DFT results

Calculations on orthorhombic BaIn in Cmcm with DFT-r2SCAN yield an average vacancy-set energy of 0.87 eV.
With DFT-r2SCAN, we obtain for Er3Mn2Co7 in R-3m an average vacancy-set energy of 1.77 eV.